Crystal & Symmetry & Theory & Result \\
\hline
PdF$_4$ & Fdd2 & r2SCAN & conventional cell volume (40 atoms) 500.0 Å³; volume per atom 12.50 Å³ \\
Ni$_2$TaCd & P4/mmm & HSEsol & conventional cell volume (4 atoms) 57.86 Å³ \\
AuNaC$_2$ & C2/m & vdW-DF2 & conventional cell volume 154.6 Å³; number of formula units Z 2 \\
Ti$_2$YSi$_2$ & I4/mmm & r2SCAN & conventional cell volume 185.3 Å³; number of atoms in the cell 10 \\
Al$_2$Ti$_3$O & P4$_1$32 & r2SCAN & conventional cell volume (24 atoms) 326.2 Å³ \\
RuAg$_4$O$_5$ & P$\bar{1}$ & r2SCAN & conventional cell volume 271.0 Å³; number of atoms in the cell 20; volume per atom 13.55 Å³ \\
Cu$_3$Ni$_2$Sc$_3$ & P$\bar{6}$2m & PET-OMat-S (machine-learned potential) & conventional cell volume (Z = 1) 125.7 Å³; volume per atom 15.71 Å³ \\
Sn$_6$HgLu$_3$ & Cmmm & r²SCAN+rVV10 & conventional cell volume 484.8 Å³; number of atoms in the cell 20 \\